Task: estimate the PBEsol result for LiSb3O4Br2 in Amm2 (+2% biaxial strain in the (100) plane).
Answer: hole effective mass (harmonic mean over directions) 0.914 m_0, E(ε) − E(0) 5.147 meV/atom and average in-plane stress (tensile positive) 2.273 GPa

Task: estimate the r²SCAN+D3(BJ) result for BiNOSr4 in I4mm.
Answer: hole effective mass (harmonic mean over directions) 0.375 m_0